Calculated properties

r²SCAN+rVV10 run on BPSe2S2 [P1] finished: cell volume (6 atoms) = 123.9 Å³
r²SCAN run on ZnAl4P4S [P3m1] finished: cell volume (20 atoms) = 408.2 Å³